{"compound": "orthorhombic PtRhSiAs", "space_group": "Pmn21", "system": "point defect H_i", "method": "DFT-r2SCAN", "single-atom hydrogen binding energy in the host [eV]": -1.20, "partial atomic volume of a single added H atom [Å3]": 4.7, "difference in total cell magnetic moment (with minus without one interstitial H atom) [μB]": 0.00}